Calculated properties

r²SCAN+rVV10 gives NaLiTe (P4/nmm) a volume of the unit cell of 147.3 Å³ and a number of atoms in the cell of 6.